## cesium rubidium copper phosphide (CsRb4CuP2) [P6_3/mmc]
r2SCAN+rVV10 results
nearest-neighbour bond length d(Cu–P): 2.22 Å
nearest-neighbour bond length d(Rb–P): 3.34 Å
nearest-neighbour bond length d(Cs–Cu): 3.41 Å